CaP3 (P-1) was studied in r2SCAN, where its elastic tensor component C44 equals 31.1 GPa, its elastic tensor component C55 equals 41.3 GPa, its elastic tensor component C66 equals 40.6 GPa, its elastic tensor component C14 equals 6.6 GPa, its elastic tensor component C15 equals -6.7 GPa and its elastic tensor component C16 equals -6.9 GPa.

Within r2SCAN, orthorhombic Ca1 Cu1 Si1 (Imm2) is found to have an elastic tensor component C11 of 170 GPa, an elastic tensor component C12 of 33.4 GPa, an elastic tensor component C13 of 52.9 GPa, an elastic tensor component C22 of 133 GPa, an elastic tensor component C23 of 44.9 GPa and an elastic tensor component C33 of 109 GPa.